r2SCAN run on Ba2WN3 in P-1, triclinic finished: strongest IR peak position = 750 cm-1, IR intensity of the most intense mode = 1853 km/mol, ΣI_IR = 4656 km/mol, max. polar LO freq. = 882 cm-1
Boltzmann equation in the hybrid HSE06 run on MgNi4O8 in R-3m, rhombohedral (remark: without scattering by spins, k-mesh untested) finished: max/min LTC anisotropy at room temperature (DFT-HSE06 + BTE) = 4.96, HSE06-BTE phonon thermal conductivity at room temperature, minimised over all directions = 8.44 W/m·K, directionally averaged HSE06 κL at room temperature = 30.73 W/m·K
r2SCAN run on CaEu2SbO6 in P21/c, monoclinic finished: ΔEf = -2.82 eV atom⁻¹
r2SCAN run on Be2GaSi2N5 in C2221 finished: average volume per atom = 8.9 A^3/atom
r2SCAN run on CuGaCr4Se8 in F-43m finished: avg. Bader charge (Cu) = 0.48 e, avg. Bader charge (Ga) = 1.10 e, avg. Bader charge (Cr) = 1.26 e, avg. Bader charge (Se) = -0.83 e
r2SCAN run on Mg8CoGa2 in C2/m finished: average volume per atom = 19.7 A^3/atom
mTASK run on SiBr3At in Pmn21 finished: harmonic average of the effective mass of holes over crystal directions = 2.149 mₑ
HSE06 run on LiTiVSe4 in Cm, monoclinic finished: computed energy gap = 0.45 eV
r2SCAN+rVV10 run on La5GeS5 in C2/m, monoclinic finished: ε2 at 0.5 eV excluding the intraband (Drude) term = 1.6, ε2 at 0.75 eV excluding the intraband (Drude) term = 2.9, ε2 at 1 eV excluding the intraband (Drude) term = 2.7, ε2 at 1.25 eV excluding the intraband (Drude) term = 4.0, ε2 at 1.5 eV excluding the intraband (Drude) term = 4.6, ε2 at 2 eV excluding the intraband (Drude) term = 3.6
r2SCAN run on ullmannite-type PdSbSe finished: compression modulus = 91 GPa
r2SCAN+rVV10 run on CsMn4S8 in R-3m, rhombohedral finished: average Bader volume of Cs = 38.8 Å³, average Bader volume of Mn = 9.0 Å³, average Bader volume of S = 26.2 Å³
SCAN run on BeSe in P42/mnm, tetragonal, uniaxial strain ε = -2% along [001] finished: average volume per atom = 17.7 A^3/atom
r2SCAN + SOC run on HfTiS6 in Pm, monoclinic (remark: The undoped crystal's own electrons and holes change the coefficient by 10 μV/K or more up to 10¹⁹ per cm³ at 900 K, and the second set's often at heavier doping and lower temperature too. Those values hang on the gap, and on giving electrons and holes the same relaxation time. r2SCAN usually makes a gap too narrow. HSE06 gives these bands a gap of 1.46 eV) finished: thermoelectric power of the undoped crystal along its lowest-resistivity direction at 600 K = -151 μV K⁻¹, thermoelectric power of the undoped crystal along its lowest-resistivity direction at 900 K = -51 μV K⁻¹, thermoelectric power of the undoped crystal along its second-best conducting axis at 600 K = 490 μV K⁻¹, thermoelectric power of the undoped crystal along its second-best conducting axis at 900 K = 340 μV K⁻¹, thermopower S at 600 K (undoped, direction of third-highest electrical conductivity) = 284 μV K⁻¹, thermopower S at 900 K (undoped, direction of third-highest electrical conductivity) = 397 μV K⁻¹
HSE06 run on TlYTe2 in R-3m, rhombohedral finished: computed smallest direct gap = 1.90 eV, computed band-gap energy (incl. SOC) = 0.88 eV, computed minimum vertical band gap in the presence of SOC = 1.71 eV
r2SCAN run on Na3LiU2S6 in C2/m, monoclinic finished: ΔEf = -1.71 eV atom⁻¹
r2SCAN shifted to the HSE06 gap run on LaAgO3 in Pbcm finished: computed blueshift of the absorption onset from the bandgap = 0.10 eV, optical absorption edge at 10 μm⁻¹ (direct transitions only) = 3.14 eV, direct absorption coefficient at 589 nm = 0.00 per μm, theoretical maximum power conversion efficiency of a 0.5 μm thick solar cell from direct absorption = 6.5 %
r2SCAN+rVV10 run on amorphous Si62B31Al7 oxide (remark: a learned potential made the glass) finished: gravimetric density = 2.172 g/cm^3, Young's modulus E = 55.088 GPa, mean number of nearest neighbours around a cation = 3.693, bond length (mean) = 1.562 Å, formation energy relative to the pure elements = -2.847 eV atom⁻¹
r2SCAN + SOC run on YNbRh2Sb2 in Pmn21, orthorhombic (remark: The undoped crystal's own electrons and holes change the coefficient by 10 μV/K or more up to 10¹⁸ per cm³ at 600 K and up to 10¹⁹ at 900 K, and the second set's often at heavier doping and lower temperature too. Those values hang on the gap, and on giving electrons and holes the same relaxation time. HSE06 gives these bands a gap of 1.07 eV) finished: thermoelectric power of the undoped crystal at 600 K = -16 μV K⁻¹, thermoelectric power of the undoped crystal at 900 K = -44 μV K⁻¹
r2SCAN+rVV10 run on orthorhombic TeF6 finished: minimum Te–F interatomic distance = 1.83 Å
evGW0 from r2SCAN run on GaSe in P-3m1, trigonal finished: Eg^dir (evGW₀) = 2.03 eV; vs lab value: GaSe (phase not stated): smallest direct gap 2.13 eV (single crystal, 10 K, direct, at zone centre, n=1 exciton energy plus binding energy, excitonic reflection spectrum)
r2SCAN+rVV10 shifted to the HSE06 gap run on C8H8CdN6S2 in P21/c, monoclinic finished: optical absorption edge at 1 μm⁻¹ (direct transitions only) = 5.59 eV, computed blueshift of the absorption onset from the bandgap = 0.19 eV, optical absorption edge at 10 μm⁻¹ (direct transitions only) = 5.70 eV, direct absorption coefficient at 589 nm = 0.00 per μm, theoretical maximum power conversion efficiency of a 0.5 μm thick solar cell from direct absorption = 0.0 %
r2SCAN run on spinel MgAl2S4 finished: ΔE_hull = 19 meV per atom, E_coh = 4.34 eV atom⁻¹, volumetric mass density = 2.60 g/cm^3
PET-OMat-S (machine-learned potential) run on Mo3Mn5 in P4/mmm finished: ΔEf = 0.10 eV atom⁻¹
PBEsol run on MnFe3 in P4/mmm, (110) surface, 5.9 Å film (remark: doubtful) finished: magnetic moment = 1.40 μB per atom
r2SCAN run on MoCr3N in Pm-3m, cubic finished: perceptual lightness L* = 81, colour parameter a* = 3, CIELAB b* = 2, colour coordinate C* (CIELAB) = 3
PBEsol run on ZrInTe in I4/mmm, tetragonal finished: average volume per atom = 23.3 A^3/atom
r2SCAN run on AmOS in Cmce, orthorhombic finished: S quadrupolar coupling constant CQ (absolute value) = 41.2 MHz, highest S NQR frequency = 20.6 MHz
r2SCAN run on Sr2ZnGa4Ge3 in P-4m2 finished: ħω_p = 5.18 eV, rms band velocity at the Fermi level = 9.99 ×10⁵ m/s, ρ·λ = 19.7 ×10⁻¹⁶ Ω m², lowest plasma frequency ωp = 1.24 eV, ωp,max = 6.29 eV, figure of merit ρλ along the optimal transport axis = 13.6 ×10⁻¹⁶ Ω m²
r2SCAN+rVV10 run on PbOs2O2Cl6 in Immm, orthorhombic finished: average volume per atom = 20.2 A^3/atom
r2SCAN+rVV10 run on SiHF3 in Cmc21, orthorhombic finished: computed energy gap = 9.01 eV
r2SCAN+rVV10 run on K4PbCl6 in R-3c, rhombohedral finished: normalized first moment of the occupied Cl 3p projected density of states about the VBM = -1.77 eV
r2SCAN run on LaNiIn in C2/m, monoclinic finished: worst-axis ρ0λ = 27.9 ×10⁻¹⁶ Ω m²